Computed values

## CsCuMn2Cl8 (P-3)
r2SCAN+U+rVV10 shifted to the HSE06 gap results
long-wavelength refractive index: 2.68
clamped-ion dielectric permittivity ε(∞): 7.19
refractive index at a wavelength of 589 nm: 1.58
Δn (long-wavelength limit): 0.115
refractive-index anisotropy at 589 nm: 0.053
lowest photon energy with direct absorption coefficient α_dir ≥ 1 μm⁻¹: 0.94 eV

## C10H9N3O2 (P-1)
r2SCAN+rVV10 shifted to the HSE06 gap results
long-wavelength refractive index: 1.87
clamped-ion dielectric permittivity ε(∞): 3.50
refractive index at a wavelength of 589 nm: 1.98
Δn (long-wavelength limit): 0.596
refractive-index anisotropy at 589 nm: 0.763
lowest photon energy with direct absorption coefficient α_dir ≥ 1 μm⁻¹: 2.71 eV

## TiAt2 (P-3m1)
r2SCAN+rVV10 shifted to the HSE06 gap results
long-wavelength refractive index: 2.30
clamped-ion dielectric permittivity ε(∞): 5.31
refractive index at a wavelength of 589 nm: 2.49
Δn (long-wavelength limit): 0.220
refractive-index anisotropy at 589 nm: 0.466
lowest photon energy with direct absorption coefficient α_dir ≥ 1 μm⁻¹: 2.52 eV

## K2NaIBr6 (P-1)
r2SCAN+rVV10 shifted to the HSE06 gap results
long-wavelength refractive index: 2.33
clamped-ion dielectric permittivity ε(∞): 5.45
refractive index at a wavelength of 589 nm: 3.05
Δn (long-wavelength limit): 1.181
refractive-index anisotropy at 589 nm: 2.528
lowest photon energy with direct absorption coefficient α_dir ≥ 1 μm⁻¹: 2.47 eV

## Sr2BiPtO6 (C2/m)
r2SCAN shifted to the HSE06 gap results
long-wavelength refractive index: 2.35
clamped-ion dielectric permittivity ε(∞): 5.52
refractive index at a wavelength of 589 nm: 3.63
Δn (long-wavelength limit): 0.419
refractive-index anisotropy at 589 nm: 3.132
lowest photon energy with direct absorption coefficient α_dir ≥ 1 μm⁻¹: 1.87 eV

## Cs2Gd6N2Te7 (C2/m)
r2SCAN+rVV10 shifted to the HSE06 gap results
long-wavelength refractive index: 2.59
clamped-ion dielectric permittivity ε(∞): 6.73
refractive index at a wavelength of 589 nm: 2.78
Δn (long-wavelength limit): 0.152
refractive-index anisotropy at 589 nm: 0.164
lowest photon energy with direct absorption coefficient α_dir ≥ 1 μm⁻¹: 1.49 eV

## BiNi2SnO6 (R3)
r2SCAN+U shifted to the HSE06 gap results
long-wavelength refractive index: 2.65
clamped-ion dielectric permittivity ε(∞): 7.04
refractive index at a wavelength of 589 nm: 2.61
Δn (long-wavelength limit): 0.142
refractive-index anisotropy at 589 nm: 0.726
lowest photon energy with direct absorption coefficient α_dir ≥ 1 μm⁻¹: 1.16 eV

## Hf2ZrPd4Sb4 (I-42m)
r2SCAN shifted to the HSE06 gap results
long-wavelength refractive index: 4.02
clamped-ion dielectric permittivity ε(∞): 16.2
refractive index at a wavelength of 589 nm: 5.21
Δn (long-wavelength limit): 0.039
refractive-index anisotropy at 589 nm: 0.187
lowest photon energy with direct absorption coefficient α_dir ≥ 1 μm⁻¹: 1.34 eV

## Rb2LiScCl6 (Fm-3m)
r2SCAN+rVV10 shifted to the HSE06 gap results
long-wavelength refractive index: 1.73
clamped-ion dielectric permittivity ε(∞): 2.99
refractive index at a wavelength of 589 nm: 1.76
Abbe value: 37
lowest photon energy with direct absorption coefficient α_dir ≥ 1 μm⁻¹: 5.46 eV
calculated E_onset − E_g: 0.11 eV

## H2SeO3 (P212121)
r2SCAN+rVV10 shifted to the HSE06 gap results
long-wavelength refractive index: 1.75
clamped-ion dielectric permittivity ε(∞): 3.05
refractive index at a wavelength of 589 nm: 1.77
Δn (long-wavelength limit): 0.130
refractive-index anisotropy at 589 nm: 0.141
Abbe value: 43

## Zn3As2O6 (Pbam)
r2SCAN shifted to the HSE06 gap results
long-wavelength refractive index: 1.79
clamped-ion dielectric permittivity ε(∞): 3.20
refractive index at a wavelength of 589 nm: 1.82
Δn (long-wavelength limit): 0.051
refractive-index anisotropy at 589 nm: 0.055
Abbe value: 31
measured: refractive index 1.74 (reinerite, at 589 nm, least principal value)

## PmBiO4 (C2/c)
r2SCAN shifted to the HSE06 gap results
long-wavelength refractive index: 2.21
clamped-ion dielectric permittivity ε(∞): 4.89
refractive index at a wavelength of 589 nm: 2.36
Δn (long-wavelength limit): 0.084
refractive-index anisotropy at 589 nm: 0.087
lowest photon energy with direct absorption coefficient α_dir ≥ 1 μm⁻¹: 2.44 eV

## ordered CdSe0.2S0.8 (R3m)
r2SCAN+rVV10 shifted to the HSE06 gap results
long-wavelength refractive index: 2.34
clamped-ion dielectric permittivity ε(∞): 5.49
refractive index at a wavelength of 589 nm: 2.57
Δn (long-wavelength limit): 0.000
refractive-index anisotropy at 589 nm: 0.079
lowest photon energy with direct absorption coefficient α_dir ≥ 1 μm⁻¹: 1.80 eV

## Na4Sc3AlS8 (R-3m)
r2SCAN shifted to the HSE06 gap results
long-wavelength refractive index: 2.33
clamped-ion dielectric permittivity ε(∞): 5.44
refractive index at a wavelength of 589 nm: 2.48
Δn (long-wavelength limit): 0.167
refractive-index anisotropy at 589 nm: 0.235
lowest photon energy with direct absorption coefficient α_dir ≥ 1 μm⁻¹: 2.87 eV

## CaMgSn (P21/m)
r2SCAN shifted to the HSE06 gap results
long-wavelength refractive index: 4.29
clamped-ion dielectric permittivity ε(∞): 18.4
refractive index at a wavelength of 589 nm: 4.99
Δn (long-wavelength limit): 0.268
refractive-index anisotropy at 589 nm: 0.342
lowest photon energy with direct absorption coefficient α_dir ≥ 1 μm⁻¹: 0.97 eV

## Cs2WBr6 (Fm-3m)
r2SCAN+U+rVV10 shifted to the HSE06 gap results
long-wavelength refractive index: 2.05
clamped-ion dielectric permittivity ε(∞): 4.21
refractive index at a wavelength of 589 nm: 2.33
lowest photon energy with direct absorption coefficient α_dir ≥ 1 μm⁻¹: 1.45 eV
calculated E_onset − E_g: 0.19 eV

## OsOBrCl (Imm2)
r2SCAN+rVV10 shifted to the HSE06 gap results
long-wavelength refractive index: 3.79
clamped-ion dielectric permittivity ε(∞): 14.3
Δn (long-wavelength limit): 3.394
refractive-index anisotropy at 589 nm: 3.836
lowest photon energy with direct absorption coefficient α_dir ≥ 1 μm⁻¹: 1.88 eV
calculated E_onset − E_g: 0.05 eV

## RbNbF5 (C2/c)
r2SCAN shifted to the HSE06 gap results
long-wavelength refractive index: 1.66
clamped-ion dielectric permittivity ε(∞): 2.76
refractive index at a wavelength of 589 nm: 2.30
Δn (long-wavelength limit): 0.493
refractive-index anisotropy at 589 nm: 1.884
lowest photon energy with direct absorption coefficient α_dir ≥ 1 μm⁻¹: 2.30 eV

## AuAlTe2 (Ibam)
r2SCAN+rVV10 shifted to the HSE06 gap results
long-wavelength refractive index: 2.92
clamped-ion dielectric permittivity ε(∞): 8.53
refractive index at a wavelength of 589 nm: 3.28
Δn (long-wavelength limit): 0.249
refractive-index anisotropy at 589 nm: 0.351
lowest photon energy with direct absorption coefficient α_dir ≥ 1 μm⁻¹: 2.19 eV

## La3CmO7 (Cmcm)
r2SCAN shifted to the HSE06 gap results
long-wavelength refractive index: 2.25
clamped-ion dielectric permittivity ε(∞): 5.08
refractive index at a wavelength of 589 nm: 2.37
Δn (long-wavelength limit): 0.202
refractive-index anisotropy at 589 nm: 0.309
lowest photon energy with direct absorption coefficient α_dir ≥ 1 μm⁻¹: 1.39 eV

## IrF3 (C2/m)
r2SCAN+rVV10 shifted to the HSE06 gap results
long-wavelength refractive index: 1.77
clamped-ion dielectric permittivity ε(∞): 3.12
refractive index at a wavelength of 589 nm: 1.80
Δn (long-wavelength limit): 0.147
refractive-index anisotropy at 589 nm: 0.168
Abbe value: 32

## MgAl2Se4 (I-42m)
r2SCAN+rVV10 shifted to the HSE06 gap results
long-wavelength refractive index: 2.28
clamped-ion dielectric permittivity ε(∞): 5.18
refractive index at a wavelength of 589 nm: 2.38
Δn (long-wavelength limit): 0.015
refractive-index anisotropy at 589 nm: 0.022
Abbe value: 17

## Fe2Ti3V(PO4)6 (P1)
r2SCAN+U shifted to the HSE06 gap results
long-wavelength refractive index: 1.87
clamped-ion dielectric permittivity ε(∞): 3.50
refractive index at a wavelength of 589 nm: 1.79
Δn (long-wavelength limit): 0.177
refractive-index anisotropy at 589 nm: 0.129
lowest photon energy with direct absorption coefficient α_dir ≥ 1 μm⁻¹: 1.58 eV

## ScInSe3 (Cmc21)
r2SCAN+rVV10 shifted to the HSE06 gap results
long-wavelength refractive index: 2.87
clamped-ion dielectric permittivity ε(∞): 8.25
refractive index at a wavelength of 589 nm: 3.45
Δn (long-wavelength limit): 0.222
refractive-index anisotropy at 589 nm: 0.589
lowest photon energy with direct absorption coefficient α_dir ≥ 1 μm⁻¹: 2.03 eV

## K3Ga2(PO4)3 (Pna21)
r2SCAN shifted to the HSE06 gap results
long-wavelength refractive index: 1.53
clamped-ion dielectric permittivity ε(∞): 2.33
refractive index at a wavelength of 589 nm: 1.54
Δn (long-wavelength limit): 0.009
refractive-index anisotropy at 589 nm: 0.009
Abbe value: 74

## C6H14N4O2 (C2/c)
r2SCAN+rVV10 shifted to the HSE06 gap results
long-wavelength refractive index: 1.62
clamped-ion dielectric permittivity ε(∞): 2.64
refractive index at a wavelength of 589 nm: 1.64
Δn (long-wavelength limit): 0.132
refractive-index anisotropy at 589 nm: 0.138
Abbe value: 56

## BaMgSn (Pnma)
r2SCAN shifted to the HSE06 gap results
long-wavelength refractive index: 5.00
clamped-ion dielectric permittivity ε(∞): 25.0
refractive index at a wavelength of 589 nm: 4.09
Δn (long-wavelength limit): 1.216
refractive-index anisotropy at 589 nm: 0.785
lowest photon energy with direct absorption coefficient α_dir ≥ 1 μm⁻¹: 0.29 eV

## Li3Ni3IO8 (R-3m)
r2SCAN+U shifted to the HSE06 gap results
long-wavelength refractive index: 1.89
clamped-ion dielectric permittivity ε(∞): 3.57
refractive index at a wavelength of 589 nm: 1.93
Δn (long-wavelength limit): 0.086
refractive-index anisotropy at 589 nm: 0.096
lowest photon energy with direct absorption coefficient α_dir ≥ 1 μm⁻¹: 3.63 eV

## Ra2MgWO6 (Fm-3m)
r2SCAN shifted to the HSE06 gap results
long-wavelength refractive index: 2.10
clamped-ion dielectric permittivity ε(∞): 4.40
refractive index at a wavelength of 589 nm: 2.15
Abbe value: 28
lowest photon energy with direct absorption coefficient α_dir ≥ 1 μm⁻¹: 4.67 eV
calculated E_onset − E_g: 0.30 eV

## KCr(SeO4)2 (C2/m)
r2SCAN shifted to the HSE06 gap results
long-wavelength refractive index: 1.72
clamped-ion dielectric permittivity ε(∞): 2.96
refractive index at a wavelength of 589 nm: 1.74
Δn (long-wavelength limit): 0.025
refractive-index anisotropy at 589 nm: 0.024
Abbe value: 44

## C6H4F2 (P21/c)
r2SCAN+rVV10 shifted to the HSE06 gap results
long-wavelength refractive index: 1.71
clamped-ion dielectric permittivity ε(∞): 2.93
refractive index at a wavelength of 589 nm: 1.75
Δn (long-wavelength limit): 0.291
refractive-index anisotropy at 589 nm: 0.319
Abbe value: 26

## NaInUCl6 (P-31c)
r2SCAN+U shifted to the HSE06 gap results
long-wavelength refractive index: 1.76
clamped-ion dielectric permittivity ε(∞): 3.11
refractive index at a wavelength of 589 nm: 1.81
Δn (long-wavelength limit): 0.000
refractive-index anisotropy at 589 nm: 0.001
Abbe value: 17